Computed values

crystal  space group  case  measured  theory  remark  result
trigonal Pt2Ti3Mo2N4  P-3m1  -  -  DFT (r2SCAN)  -  density 10.46 g/cm³; energy above competing phases 125 meV/atom; cohesive energy 6.22 eV/atom; states at Fermi level 0.55 per eV per atom
kyawthuite (BiSbO4)  -  Sn_{Bi} defect  -  r²SCAN with HSE06 band edges  -  zero phonon line (hole capture at charge -1) 2.39 eV; relaxation energy (hole capture at charge -1) 0.78 eV; mean phonon energy (hole capture at charge -1) 51 meV; lower bound on the Huang Rhys factor (hole capture at charge -1) 15.4; classical barrier to nonradiative capture (hole capture at charge -1) 0.83 eV; emission peak if radiative (hole capture at charge -1) 1.61 eV
monoclinic PbTiO4  C2/c  -  -  r²SCAN+rVV10  -  net moment 0.0 μB/atom
a-Te-Si-In (29 at.% Si and 20 at.% In, balance Te)  -  -  -  r²SCAN+rVV10  a learned potential made the glass  density 4.87 g/cm³
tetragonal Li4Y5Tl4  I4/m  -  -  DFT (r2SCAN)  -  volume 25 Å³/atom
LiAgAl2S4  I-4  -  -  HSE06+D3  -  calculated least direct gap 4.23 eV; density 3.14 g/cm³; energy above competing phases -1 meV/atom
orthorhombic La2Au(1 1 2)  Pnma  -  -  DFT (r2SCAN)  -  surface energy 0.9 J/m2
monoclinic Rb2KInI2Br2  P2/m  -  -  DFT (r2SCAN)  -  highest zone-centre vibration of the computed cell 130.3 cm⁻¹; energy of mixing from Rb2KInBr4 and Rb2KInI4 in the P2/m structure 15.34 meV/atom
rhombohedral Rb2Ti(IO3)6  R-3  300 K  -  DFT (r2SCAN)  -  lattice thermal conductivity (a) 1.1 W/(m K); lattice thermal conductivity (b) 1.1 W/(m K); lattice thermal conductivity (c) 1.2 W/(m K)
MgAl2SiN4  I-42m  Mg vacancy  -  r²SCAN with HSE06 band edges  further charges may be stable  zero phonon line (electron capture at charge -1) 1.94 eV; relaxation energy (electron capture at charge -1) 0.74 eV; mean phonon energy (electron capture at charge -1) 82 meV; lower bound on the Huang Rhys factor (electron capture at charge -1) 9.0; classical barrier to nonradiative capture (electron capture at charge -1) 0.49 eV; emission peak if radiative (electron capture at charge -1) 1.20 eV
monoclinic AgSbTeSe  Cm  -  -  r²SCAN+rVV10  -  states at the Fermi level per eV per atom of its element (Ag 4d) 0.010; states at the Fermi level per eV per atom of its element (Sb 5s) 0.002; states at the Fermi level per eV per atom of its element (Sb 5p) 0.015; states at the Fermi level per eV per atom of its element (Te 5s) 0.002; states at the Fermi level per eV per atom of its element (Te 5p) 0.020; states at the Fermi level per eV per atom of its element (Se 4p) 0.022
HfSe2  R-3m  on the lattice of TiSe2  HfSe2 (P-3m1): band gap 1.13 eV (n-type)  hybrid DFT (HSE06)  -  calculated band gap 0.0 eV